DFT results

tetragonal rubidium sodium cobalt oxide Rb2Na4Co2O5 in #136 by r2SCAN+U => CV,m at 50 K 83 J/(mol K), CV,m at 100 K 176 J/(mol K), CV,m at 200 K 254 J/(mol K), CV,m at 298 K 285 J/(mol K), CV,m at 600 K 312 J/(mol K), CV,m at 1000 K 320 J/(mol K)
orthorhombic Rb(HF)(H2PO4) in #33 by DFT-r2SCAN => vibrational entropy at 50 K 36 J/(mol K), vibrational entropy at 100 K 82 J/(mol K), vibrational entropy at 200 K 148 J/(mol K), vibrational entropy at 298 K 197 J/(mol K), vibrational entropy at 600 K 311 J/(mol K), vibrational entropy at 1000 K 415 J/(mol K)